Simulation summary

Q: What does GGA-PBEsol give for Cd4BeSTe4 (space group Cm, #8)?
A: The volume of the conventional unit cell (20 atoms) is 593.8 Å³.

Q: What does LDA give for Ga2InAlAs4 (space group P3m1)?
A: The volume of the conventional unit cell is 188.3 Å³, the number of formula units Z is 1 and the volume per atom is 23.54 Å³.